Simulation summary

crystal & space group & case & method & lowest static optical phonon frequency at Γ (SCPH, ML potential, 300 K) [cm⁻¹] \\
\hline
chalcopyrite AgAlSe2 & I-42d & temperature: 300 & PET-OMAD, anharmonic (SCPH), static frequency at 300 K, on a structure that the potential relaxed and DFT didn't & 24 \\